We ran r2SCAN+U on Ag₃NiCl₆ (R3̄, #148) and found that its plasma energy is 0.61 eV, its r.m.s. Fermi speed is 0.99 ×10⁵ m/s, its ρ0λ product is 140 ×10⁻¹⁶ Ω m², its lowest plasma frequency ωp is 0.50 eV, its maximum plasma frequency is 0.65 eV and its product of bulk resistivity and mean free path (ρ0λ) along the optimal axis is 125 ×10⁻¹⁶ Ω m².
We ran r2SCAN+rVV10 on Ca₂ZnSb₂ (Ibam, #72) and found that its elastic stiffness constant C44 is 20.9 GPa, its elastic stiffness constant C55 is 28.5 GPa and its elastic stiffness constant C66 is 22.6 GPa.
When TbCu₄Al₈ (I4/mmm, #139) is calculated with r2SCAN meta-GGA, the Cu–Al nearest-neighbor distance is 2.54 angstrom, the shortest Al–Al bond length is 2.65 angstrom and the Tb–Al nearest-neighbor distance is 3.04 angstrom.
We ran r2SCAN+rVV10 on CrSnV₃Te₈ (R3m, #160) and found that its compression modulus is 44 GPa.